1. hexagonal Co5Ir (space group P-62m, No. 189): PBEsol+DMFT Sommerfeld coefficient γ 75.84 mJ/(mol K²)
2. monoclinic Ni3Pt4W2 (space group C2/m, No. 12), (100) surface, 8.1 Å slab: PBEsol+DMFT Sommerfeld coefficient γ 25.164 mJ/(mol K²)
3. rhombohedral AlMo3Nb3Ta (space group R3, No. 146): PBEsol+DMFT Sommerfeld coefficient γ 13.352 mJ/(mol K²)
4. Hf2TaNbGe2 (space group Immm): PBEsol+DMFT Sommerfeld coefficient γ 6.384 mJ/(mol K²)
5. tetragonal Pd2Ta5 (space group I4/mmm, No. 139), +0.8% biaxial strain parallel to (001): PBEsol+DMFT Sommerfeld coefficient γ 13.825 mJ/(mol K²)
6. tetragonal NbSc2Zn (space group P4/mmm, No. 123): PBEsol+DMFT Sommerfeld coefficient γ 9.760 mJ/(mol K²)
7. rhombohedral CrHf2Mn3 (space group R-3m, No. 166), ε_[1-100] = -0.75%, uniaxial: PBEsol+DMFT Sommerfeld coefficient γ 52.464 mJ/(mol K²)
8. Ti3Pb (space group Cmcm): PBEsol+DMFT Sommerfeld coefficient γ 11.476 mJ/(mol K²)
9. orthorhombic Co3Cu3Sn2 (space group Pmmm, No. 47): PBEsol+DMFT Sommerfeld coefficient γ 40.792 mJ/(mol K²)
10. Ru2IrSi3 (space group P4/mmm): PBEsol+DMFT Sommerfeld coefficient γ 7.680 mJ/(mol K²)
11. Fe5B2Si (space group I4/mcm), at 6 GPa: PBEsol+DMFT Sommerfeld coefficient γ 63.848 mJ/(mol K²)
12. monoclinic Co4Ga2LaY2 (space group C2/m, No. 12), +2.25% strain along the [001] axis, no transverse cell relaxation: PBEsol+DMFT Sommerfeld coefficient γ 39.384 mJ/(mol K²)